1. β-Ga1.75Al0.25O3/β-AlGaO3 heterostructure on β-AlGaO3(010): a dielectric-dependent hybrid with spin–orbit coupling (remark: this method failed a lab check: barrier for holes) valence band lineup (β-Ga1.75Al0.25O3 measured from β-AlGaO3) 0.045 eV